{"formula": "Rb3PO3S", "sg": "R3c", "xc": "r2SCAN shifted to the HSE06 gap", "ordinary refractive index at 589 nm": 1.65, "refractive index nc at 589 nm": 1.71}